Calculated properties

compound  symmetry  system  functional  remark  result
Hf2TiN2  R-3m, No. 166  shear strain of +3.38% between the [0001] and [1-100] directions  r²SCAN  without LO-TO splitting  top zone-centre optical mode 521 cm-1
In4GaScSb6  Pmm2, No. 25  -  PET-OMAD-S (machine-learned potential)  -  heat of formation -0.12 eV atom⁻¹